Li13P4N10Cl3 in #225 by r²SCAN shifted to the HSE06 gap => threshold energy for direct absorption of 10 per micrometer 6.90 eV, direct optical absorption coefficient α at λ = 589 nm 0.00 per μm, limiting efficiency of a 0.5-micrometre-thick solar cell based on the direct absorption spectrum 0.0 %
Fe2PtCu in #59 by DFT-r2SCAN => Fermi-level density of states 0.50 per eV per atom
Ba2SiS5 in #8 by DFT-PBEsol => theoretical band gap 1.39 eV
CuReN2 in #194 by DFT-HSE06 => theoretical minimum direct band gap 1.39 eV